| formula | space group | functional | result |
|---|---|---|---|
| Pb3(BO3)2 | C2/m | r²SCAN+rVV10 shifted to the HSE06 gap | real part of the refractive index at 589 nm with the electric field 31° off the a axis 2.07; index of refraction along b at a wavelength of 589 nm 2.22; refractive index (589 nm, 28° from c) 2.24 |
| Y3ZnTe2 | Immm | r²SCAN+rVV10 | modulus of rigidity (G) 34.3 GPa; Young's modulus 87.1 GPa; Poisson's ratio 0.27; crystal density 5.86 g/cm3; bulk modulus B 63.1 GPa; A^U 1.9 |